Calculated properties

r2SCAN+rVV10 and HSE06 run on hexagonal perovskite CsCuCl3 in P6122, no. 178 finished: elastic constant (C11) = 34.7 GPa, elastic constant (C12) = 12.3 GPa, elastic constant (C13) = 8.0 GPa, elastic constant (C33) = 49.6 GPa, elastic constant (C44) = 7.4 GPa
DFT (r2SCAN) run on Ti5VCo6 in Immm, no. 71 finished: elastic constant (C44) = 93.7 GPa, elastic constant (C55) = 82.6 GPa, elastic constant (C66) = 91.0 GPa
DFT (r2SCAN) run on Fe4CoAl2 in R-3m, no. 166 finished: elastic constant (C11) = 289 GPa, elastic constant (C12) = 106 GPa, elastic constant (C13) = 64.2 GPa, elastic constant (C33) = 361 GPa, elastic constant (C44) = 65.6 GPa, elastic constant (C14) = 35.7 GPa
r2SCAN+rVV10 run on CdC2O2N2H6I2 in P-1, no. 2 finished: elastic constant (C11) = 30.4 GPa, elastic constant (C12) = 10.9 GPa, elastic constant (C13) = 8.6 GPa, elastic constant (C22) = 20.5 GPa, elastic constant (C23) = 15.3 GPa, elastic constant (C33) = 39.0 GPa
DFT (r2SCAN) run on SrLaGa in Cmcm, no. 63 finished: elastic constant (C44) = 13.7 GPa, elastic constant (C55) = 21.4 GPa, elastic constant (C66) = 17.4 GPa
r2SCAN+rVV10 run on La4Bi2AsP in P2/m, no. 10 finished: elastic constant (C11) = 106 GPa, elastic constant (C12) = 34.0 GPa, elastic constant (C13) = 46.3 GPa, elastic constant (C22) = 107 GPa, elastic constant (C23) = 46.6 GPa, elastic constant (C33) = 97.8 GPa
r2SCAN+rVV10 run on C5H16N2O11S2U in P-1 finished: elastic constant (C24) = -2.9 GPa, elastic constant (C25) = -5.7 GPa, elastic constant (C26) = -1.4 GPa, elastic constant (C34) = -14.3 GPa, elastic constant (C35) = -5.6 GPa, elastic constant (C36) = 1.1 GPa
DFT (r2SCAN) run on Ta3MoCo2 in Fmm2, no. 42 finished: elastic constant (C44) = 91.7 GPa, elastic constant (C55) = 92.0 GPa, elastic constant (C66) = 97.3 GPa
DFT (r2SCAN) run on Mg5Cu in P4/mmm, no. 123 finished: elastic constant (C11) = 79.1 GPa, elastic constant (C12) = 27.1 GPa, elastic constant (C13) = 38.3 GPa, elastic constant (C33) = 52.4 GPa, elastic constant (C44) = 35.5 GPa, elastic constant (C66) = 28.2 GPa
DFT (r2SCAN) run on Cr2MnPd9 in P4/mmm, no. 123 finished: elastic constant (C11) = 208 GPa, elastic constant (C12) = 147 GPa, elastic constant (C13) = 148 GPa, elastic constant (C33) = 207 GPa, elastic constant (C44) = 85.8 GPa, elastic constant (C66) = 86.5 GPa
DFT (r2SCAN) run on Ca2In3 in Fdd2, no. 43 finished: elastic constant (C11) = 66.9 GPa, elastic constant (C12) = 32.2 GPa, elastic constant (C13) = 21.4 GPa, elastic constant (C22) = 60.7 GPa, elastic constant (C23) = 27.1 GPa, elastic constant (C33) = 71.7 GPa
DFT (r2SCAN) run on Sr2RhZn3Ge4 in P-4m2, no. 115 finished: elastic constant (C11) = 99.9 GPa, elastic constant (C12) = 46.2 GPa, elastic constant (C13) = 62.5 GPa, elastic constant (C33) = 110 GPa, elastic constant (C44) = 38.1 GPa, elastic constant (C66) = 26.8 GPa
r2SCAN+rVV10 run on C2H4AgN5O5 in Cc, no. 9 finished: elastic constant (C46) = 0.9 GPa
DFT (r2SCAN) run on TiNb4Mn5 in P4/mmm, no. 123 finished: elastic constant (C11) = 445 GPa, elastic constant (C12) = 114 GPa, elastic constant (C13) = 112 GPa, elastic constant (C33) = 441 GPa, elastic constant (C44) = 71.2 GPa, elastic constant (C66) = 75.5 GPa
r2SCAN+rVV10 run on BaAu2F12 in P1, no. 1 finished: elastic constant (C11) = 36.7 GPa, elastic constant (C12) = 13.7 GPa, elastic constant (C13) = 12.9 GPa, elastic constant (C22) = 38.6 GPa, elastic constant (C23) = 11.8 GPa, elastic constant (C33) = 33.2 GPa
DFT (r2SCAN) run on SrRhN in P42/mmc finished: elastic constant (C11) = 318 GPa, elastic constant (C12) = 51.0 GPa, elastic constant (C13) = 51.3 GPa, elastic constant (C33) = 119 GPa, elastic constant (C44) = 34.9 GPa, elastic constant (C66) = 27.1 GPa